Computed values

Within r²SCANh, Mg3MnO4 (Pm-3m) is found to have a unit-cell volume of 77.44 Å³ and a number of atoms in the cell of 8.
PtAuMoTa (Pmmm) was studied in GGA-PBEsol, where its volume of the unit cell equals 63.33 Å³, its number of formula units Z equals 1 and its volume per atom equals 15.83 Å³.
SiC (P6<sub>3</sub>/mmc) was studied in WC, where its cell volume (Z = 2) equals 34.07 Å³.
TiZrHfTe<sub>3</sub>S<sub>3</sub> (P1) was studied in BEEF-vdW, where its cell volume V equals 254.3 Å³ and its number of atoms in the cell equals 9.
In<sub>3</sub>Ba<sub>2</sub>Ge (R-3m) was studied in AM05, where its conventional cell volume (hexagonal axes, Z = 3) equals 509.7 Å³ and its volume per atom equals 28.32 Å³.
LiAsO<sub>3</sub> (R3c) was studied in HSE, where its volume of the conventional unit cell (hexagonal axes) equals 252.3 Å³, its number of formula units Z equals 6 and its volume per atom equals 8.410 Å³.
Within r²SCAN, LaBa<sub>2</sub>SbO<sub>6</sub> (R-3) is found to have a cell volume V (hexagonal axes, 30 atoms) of 484.8 Å³.
Within HSE, SnAg<sub>4</sub>Au (Pm) is found to have a unit cell volume of 112.3 Å³ and a number of atoms in the cell of 6.
AlInLa<sub>4</sub> (C2/m) was studied in r²SCAN, where its volume of the unit cell equals 373.8 Å³, its number of formula units Z equals 2 and its volume per atom equals 31.15 Å³.
U2Be (P6/mmm) was studied in r²SCAN, where its unit cell volume (3 atoms) equals 47.31 Å³.
Ni<sub>4</sub>Nb<sub>4</sub>SiGe<sub>3</sub> (I4mm) was studied in GGA-PBEsol, where its unit cell volume equals 332.6 Å³, its number of formula units Z equals 2 and its volume per atom equals 13.86 Å³.
Within GGA-PBE, Ag<sub>7</sub>Li (Fm-3m) is found to have a cell volume of 560.6 Å³, a number of atoms in the cell of 32 and a volume per atom of 17.52 Å³.
Ti2TaRu (Ama2) was studied in GGA-PBEsol, where its cell volume (16 atoms) equals 251.0 Å³.
Within GGA-PBEsol, PdVTi<sub>2</sub> (P4/mmm) is found to have a unit-cell volume of 59.08 Å³ and a number of atoms in the cell of 4.
Within GGA-PBEsol, AgYCaSrSe<sub>4</sub> (P2/m) is found to have a conventional cell volume (Z = 1) of 202.8 Å³.
Within SevenNet-l3i5 (machine-learned potential), NbCrN<sub>2</sub> (R-3m) is found to have a unit cell volume (hexagonal axes) of 116.2 Å³ and a number of formula units Z of 3.
MoNaSi<sub>2</sub>O<sub>6</sub> (I4<sub>1</sub>/acd) was studied in r²SCAN, where its cell volume (Z = 16) equals 2112 Å³ and its volume per atom equals 13.20 Å³.
Within AM05, NbTi<sub>5</sub>C<sub>3</sub>N<sub>3</sub> (P3m1) is found to have a cell volume of 117.9 Å³ and a number of formula units Z of 1.
ZnCdSe<sub>2</sub> (Pmn2<sub>1</sub>) was studied in HSE, where its unit-cell volume equals 207.4 Å³ and its number of formula units Z equals 2.
Within GGA-PBEsol, NbTaCN (Pmm2) is found to have a conventional cell volume (Z = 2) of 87.63 Å³.
Within SevenNet-0 (machine-learned potential), half-Heusler PtScSb is found to have a unit cell volume (12 atoms) of 260.0 Å³ and a volume per atom of 21.67 Å³.
Co<sub>9</sub>H (P-3m1) was studied in r²SCAN, where its cell volume V (Z = 1) equals 100.1 Å³.
Within r²SCAN, Mn2TiS4 (Cm) (remark: doubtful) is found to have a unit-cell volume of 260.8 Å³ and a number of atoms in the cell of 14.
LaLuCl2Br4 (C2) was studied in r²SCAN+D3(BJ), where its unit-cell volume (16 atoms) equals 561.0 Å³ and its volume per atom equals 35.06 Å³.
Within GAM, VPbF<sub>6</sub> (R-3m) is found to have a unit-cell volume (hexagonal axes, Z = 3) of 332.1 Å³.
Ta8Co3NiAl12 (R-3m) was studied in EAM (force field) (remark: doubtful: it relaxed to a cell whose proportions differ from the given one's by over 8%), where its cell volume V (hexagonal axes) equals 1150 Å³, its number of formula units Z equals 3 and its volume per atom equals 15.98 Å³.
Ge<sub>2</sub>Sb<sub>2</sub>S<sub>5</sub> (P-3m1) was studied in optB86b-vdW, where its unit cell volume equals 203.8 Å³ and its number of atoms in the cell equals 9.
ZnAg<sub>4</sub>La<sub>5</sub> (P4/mmm) was studied in r²SCAN, where its unit cell volume equals 275.0 Å³ and its number of formula units Z equals 1.
Ga<sub>2</sub>Al<sub>3</sub>N<sub>4</sub>As (R3m) was studied in GGA-PBEsol, where its unit cell volume (hexagonal axes) equals 385.3 Å³ and its number of formula units Z equals 3.
Within r²SCAN, LuLaP<sub>2</sub> (Imma) is found to have a volume of the unit cell (32 atoms) of 785.6 Å³.
Within r²SCAN, B20 NiSi is found to have a volume of the conventional unit cell of 89.01 Å³, a number of atoms in the cell of 8 and a volume per atom of 11.13 Å³.
ScInGe2O7 (C2) was studied in WC, where its volume of the conventional unit cell equals 283.0 Å³, its number of formula units Z equals 2 and its volume per atom equals 12.87 Å³.